First-principles data

[DFT (r2SCAN)] BaAu2Ga3 (P6/mmm): Drude plasma energy ħΩ_p = 6.15 eV, root mean square (RMS) electron velocity on the Fermi surface = 9.24 ×10⁵ m/s, interconnect figure of merit ρλ = 12.5 ×10⁻¹⁶ Ω m², ωp,min = 5.93 eV, highest plasma frequency ωp in any direction = 6.57 eV, resistivity scaling figure of merit ρλ for the best axis = 11.8 ×10⁻¹⁶ Ω m²
[DFT (r2SCAN)] Cu4Ag3Au2 (C2/m): Drude plasma energy ħΩ_p = 7.78 eV, root mean square (RMS) electron velocity on the Fermi surface = 11.2 ×10⁵ m/s, interconnect figure of merit ρλ = 9.40 ×10⁻¹⁶ Ω m², ωp,min = 7.34 eV, highest plasma frequency ωp in any direction = 8.20 eV, resistivity scaling figure of merit ρλ for the best axis = 8.69 ×10⁻¹⁶ Ω m²
[DFT (r2SCAN)] La8RhZn2 (C2/m): Drude plasma energy ħΩ_p = 2.28 eV, root mean square (RMS) electron velocity on the Fermi surface = 2.70 ×10⁵ m/s, interconnect figure of merit ρλ = 27.7 ×10⁻¹⁶ Ω m², ωp,min = 1.94 eV, highest plasma frequency ωp in any direction = 2.59 eV, resistivity scaling figure of merit ρλ for the best axis = 21.5 ×10⁻¹⁶ Ω m²
[r2SCAN+rVV10] Tl2CuS6 (C2/c): Drude plasma energy ħΩ_p = 0.84 eV, root mean square (RMS) electron velocity on the Fermi surface = 1.66 ×10⁵ m/s, interconnect figure of merit ρλ = 124 ×10⁻¹⁶ Ω m², ωp,min = 0.67 eV, highest plasma frequency ωp in any direction = 1.06 eV, resistivity scaling figure of merit ρλ for the best axis = 82.3 ×10⁻¹⁶ Ω m²
[DFT (r2SCAN)] Zr6CON (P42nm): Drude plasma energy ħΩ_p = 3.13 eV, root mean square (RMS) electron velocity on the Fermi surface = 3.70 ×10⁵ m/s, interconnect figure of merit ρλ = 19.5 ×10⁻¹⁶ Ω m², ωp,min = 2.46 eV, highest plasma frequency ωp in any direction = 4.15 eV, resistivity scaling figure of merit ρλ for the best axis = 11.7 ×10⁻¹⁶ Ω m²
[DFT (r2SCAN)] Mn2Rh9Pd (P4/mmm): Drude plasma energy ħΩ_p = 4.34 eV, root mean square (RMS) electron velocity on the Fermi surface = 2.90 ×10⁵ m/s, interconnect figure of merit ρλ = 8.38 ×10⁻¹⁶ Ω m², ωp,min = 3.07 eV, highest plasma frequency ωp in any direction = 4.85 eV, resistivity scaling figure of merit ρλ for the best axis = 6.86 ×10⁻¹⁶ Ω m²
[DFT (r2SCAN)] Ca2Au4AlSi3 (P-4m2): Drude plasma energy ħΩ_p = 5.58 eV, root mean square (RMS) electron velocity on the Fermi surface = 7.98 ×10⁵ m/s, interconnect figure of merit ρλ = 13.2 ×10⁻¹⁶ Ω m², ωp,min = 5.56 eV, highest plasma frequency ωp in any direction = 5.58 eV, resistivity scaling figure of merit ρλ for the best axis = 12.9 ×10⁻¹⁶ Ω m²
[DFT (r2SCAN)] Nb5Ni4As4 (I4/m): Drude plasma energy ħΩ_p = 2.23 eV, root mean square (RMS) electron velocity on the Fermi surface = 2.39 ×10⁵ m/s, interconnect figure of merit ρλ = 24.7 ×10⁻¹⁶ Ω m², ωp,min = 2.16 eV, highest plasma frequency ωp in any direction = 2.35 eV, resistivity scaling figure of merit ρλ for the best axis = 22.8 ×10⁻¹⁶ Ω m²
[DFT (r2SCAN)] Zr3Cu2 (I4/mmm): Drude plasma energy ħΩ_p = 4.08 eV, root mean square (RMS) electron velocity on the Fermi surface = 4.05 ×10⁵ m/s, interconnect figure of merit ρλ = 12.7 ×10⁻¹⁶ Ω m², ωp,min = 2.79 eV, highest plasma frequency ωp in any direction = 4.59 eV, resistivity scaling figure of merit ρλ for the best axis = 9.99 ×10⁻¹⁶ Ω m²
[DFT (r2SCAN)] Hf4PtZn3 (Pmm2): Drude plasma energy ħΩ_p = 3.32 eV, root mean square (RMS) electron velocity on the Fermi surface = 3.42 ×10⁵ m/s, interconnect figure of merit ρλ = 16.2 ×10⁻¹⁶ Ω m², ωp,min = 1.86 eV, highest plasma frequency ωp in any direction = 4.15 eV, resistivity scaling figure of merit ρλ for the best axis = 11.3 ×10⁻¹⁶ Ω m²
[DFT (r2SCAN)] LaAu6Ga4 (P-6m2): Drude plasma energy ħΩ_p = 4.84 eV, root mean square (RMS) electron velocity on the Fermi surface = 6.75 ×10⁵ m/s, interconnect figure of merit ρλ = 15.9 ×10⁻¹⁶ Ω m², ωp,min = 4.54 eV, highest plasma frequency ωp in any direction = 5.39 eV, resistivity scaling figure of merit ρλ for the best axis = 12.3 ×10⁻¹⁶ Ω m²
[DFT (r2SCAN)] LaRu2Si2N (I4/mmm): Drude plasma energy ħΩ_p = 2.73 eV, root mean square (RMS) electron velocity on the Fermi surface = 4.54 ×10⁵ m/s, interconnect figure of merit ρλ = 33.0 ×10⁻¹⁶ Ω m², ωp,min = 2.70 eV, highest plasma frequency ωp in any direction = 2.77 eV, resistivity scaling figure of merit ρλ for the best axis = 30.6 ×10⁻¹⁶ Ω m²
[DFT (r2SCAN)] Na3Zn2PdO6 (C2/m): Drude plasma energy ħΩ_p = 1.39 eV, root mean square (RMS) electron velocity on the Fermi surface = 1.11 ×10⁵ m/s, interconnect figure of merit ρλ = 29.8 ×10⁻¹⁶ Ω m², ωp,min = 0.99 eV, highest plasma frequency ωp in any direction = 1.59 eV, resistivity scaling figure of merit ρλ for the best axis = 23.5 ×10⁻¹⁶ Ω m²
[r2SCAN+rVV10] Fr2CuO2 (I4/mmm): Drude plasma energy ħΩ_p = 1.44 eV, root mean square (RMS) electron velocity on the Fermi surface = 1.82 ×10⁵ m/s, interconnect figure of merit ρλ = 43.9 ×10⁻¹⁶ Ω m², ωp,min = 0.52 eV, highest plasma frequency ωp in any direction = 1.72 eV, resistivity scaling figure of merit ρλ for the best axis = 30.6 ×10⁻¹⁶ Ω m²
[DFT (r2SCAN)] Co2HfGa (Fm-3m): Drude plasma energy ħΩ_p = 3.90 eV, root mean square (RMS) electron velocity on the Fermi surface = 5.82 ×10⁵ m/s, interconnect figure of merit ρλ = 19.3 ×10⁻¹⁶ Ω m²
[DFT (r2SCAN)] Y2Au3InAl4 (P-4m2): Drude plasma energy ħΩ_p = 4.98 eV, root mean square (RMS) electron velocity on the Fermi surface = 7.84 ×10⁵ m/s, interconnect figure of merit ρλ = 16.3 ×10⁻¹⁶ Ω m², ωp,min = 3.61 eV, highest plasma frequency ωp in any direction = 5.54 eV, resistivity scaling figure of merit ρλ for the best axis = 13.3 ×10⁻¹⁶ Ω m²
[r2SCAN+rVV10] CeEuP2 (R-3m): Drude plasma energy ħΩ_p = 0.68 eV, root mean square (RMS) electron velocity on the Fermi surface = 0.55 ×10⁵ m/s, interconnect figure of merit ρλ = 68.5 ×10⁻¹⁶ Ω m², ωp,min = 0.51 eV, highest plasma frequency ωp in any direction = 0.75 eV, resistivity scaling figure of merit ρλ for the best axis = 56.6 ×10⁻¹⁶ Ω m²
[DFT (r2SCAN)] BaAuGa (P-6m2): Drude plasma energy ħΩ_p = 4.00 eV, root mean square (RMS) electron velocity on the Fermi surface = 6.38 ×10⁵ m/s, interconnect figure of merit ρλ = 22.9 ×10⁻¹⁶ Ω m², ωp,min = 2.03 eV, highest plasma frequency ωp in any direction = 4.68 eV, resistivity scaling figure of merit ρλ for the best axis = 17.6 ×10⁻¹⁶ Ω m²
[DFT (r2SCAN)] Sc5CoPd2 (Pbam): Drude plasma energy ħΩ_p = 1.97 eV, root mean square (RMS) electron velocity on the Fermi surface = 2.15 ×10⁵ m/s, interconnect figure of merit ρλ = 29.4 ×10⁻¹⁶ Ω m², ωp,min = 1.53 eV, highest plasma frequency ωp in any direction = 2.54 eV, resistivity scaling figure of merit ρλ for the best axis = 18.4 ×10⁻¹⁶ Ω m²
[DFT (r2SCAN)] LaCuGeF (P4/nmm): Drude plasma energy ħΩ_p = 3.43 eV, root mean square (RMS) electron velocity on the Fermi surface = 4.80 ×10⁵ m/s, interconnect figure of merit ρλ = 20.6 ×10⁻¹⁶ Ω m², ωp,min = 0.54 eV, highest plasma frequency ωp in any direction = 4.19 eV, resistivity scaling figure of merit ρλ for the best axis = 13.8 ×10⁻¹⁶ Ω m²
[DFT (r2SCAN)] TbMo6S8 (R-3): Drude plasma energy ħΩ_p = 1.48 eV, root mean square (RMS) electron velocity on the Fermi surface = 2.04 ×10⁵ m/s, interconnect figure of merit ρλ = 47.1 ×10⁻¹⁶ Ω m², ωp,min = 1.04 eV, highest plasma frequency ωp in any direction = 2.10 eV, resistivity scaling figure of merit ρλ for the best axis = 23.2 ×10⁻¹⁶ Ω m²
[DFT (r2SCAN)] Ca8Pt2Au3 (Cmmm): Drude plasma energy ħΩ_p = 2.62 eV, root mean square (RMS) electron velocity on the Fermi surface = 3.55 ×10⁵ m/s, interconnect figure of merit ρλ = 29.2 ×10⁻¹⁶ Ω m², ωp,min = 2.59 eV, highest plasma frequency ωp in any direction = 2.66 eV, resistivity scaling figure of merit ρλ for the best axis = 26.7 ×10⁻¹⁶ Ω m²
[DFT (r2SCAN)] Ag5Al4 (C2/m): Drude plasma energy ħΩ_p = 6.67 eV, root mean square (RMS) electron velocity on the Fermi surface = 10.3 ×10⁵ m/s, interconnect figure of merit ρλ = 12.1 ×10⁻¹⁶ Ω m², ωp,min = 5.72 eV, highest plasma frequency ωp in any direction = 7.16 eV, resistivity scaling figure of merit ρλ for the best axis = 10.2 ×10⁻¹⁶ Ω m²
[r2SCAN+rVV10] Y2NiSb4 (P-4m2): Drude plasma energy ħΩ_p = 3.75 eV, root mean square (RMS) electron velocity on the Fermi surface = 5.66 ×10⁵ m/s, interconnect figure of merit ρλ = 20.7 ×10⁻¹⁶ Ω m², ωp,min = 1.65 eV, highest plasma frequency ωp in any direction = 4.44 eV, resistivity scaling figure of merit ρλ for the best axis = 15.0 ×10⁻¹⁶ Ω m²